Simulation summary

Crystal, Space group, Case, Method, Volume per atom [Å³/atom]
C8H14N4O6P2, P-1, -, r2SCAN+rVV10, 9.0
Li2AgF3, No. 164, at 1.5 gigapascals, HSE, 10.0